{"formula": "m-hafnium oxide", "case": "vacancy-zirconium pair (V_Hf–Zr_Hf)", "xc": "DFT-r2SCAN", "remark": "the host may rearrange around Zr_Hf–v_Hf(+1); a lower state of Zr_Hf–v_Hf(+1) may be missing; v_Hf(+1) can rearrange into a lower defect; the host may rearrange around v_Hf(+1); a lower state of v_Hf(+1) may be missing", "binding energy (positive if they attract) (Zr_Hf(0) + v_Hf(+1) → Zr_Hf–v_Hf(+1)) [eV]": 0.04}